Simulation summary

## MgAg2Sn (P4/mmm)
r2SCAN results
bare Drude plasma energy: 6.85 eV
minimum unscreened ħω_p over polarizations: 4.60 eV
lowest-energy plasmon: 10.41 eV
negative of the ratio of the real to the imaginary part of the permittivity at 633 nm: 0.05
total solar absorptance of an opaque surface: 28 %
daylight transmission at 10 nm thickness: 13 %

## tetragonal PdFe2V (P4/mmm, No. 123)
r2SCAN results
bare Drude plasma energy: 4.34 eV
minimum unscreened ħω_p over polarizations: 4.29 eV
lowest-energy plasmon: 10.88 eV
total solar absorptance of an opaque surface: 39 %
daylight transmission at 10 nm thickness: 12 %
spectral width of the indefinite-permittivity range: 0.00 eV

## orthorhombic PdY (Pnma, No. 62)
r2SCAN results
bare Drude plasma energy: 3.78 eV
minimum unscreened ħω_p over polarizations: 3.11 eV
lowest-energy plasmon: 11.17 eV
negative of the ratio of the real to the imaginary part of the permittivity at 633 nm: 0.22
total solar absorptance of an opaque surface: 43 %
daylight transmission at 10 nm thickness: 34 %

## monoclinic Pd3Ca2As2 (C2/m, No. 12)
r2SCAN results
bare Drude plasma energy: 3.42 eV
minimum unscreened ħω_p over polarizations: 2.11 eV
lowest-energy plasmon: 14.26 eV
total solar absorptance of an opaque surface: 51 %
daylight transmission at 10 nm thickness: 37 %
spectral width of the indefinite-permittivity range: 0.00 eV